{"compound": "TlCd2F5", "space_group": "Cmcm", "method": "r²SCAN", "hole effective mass along a [m_0]": 1.3, "hole effective mass along c [m_0]": 8.1, "hole effective mass along [010] [m_0]": 23}
{"compound": "SrRa3Te4", "space_group": "Cmmm", "method": "r2SCAN+rVV10", "hole effective mass along [010] [m_0]": 0.71, "hole effective mass along c [m_0]": 0.73, "hole effective mass along a [m_0]": 0.75}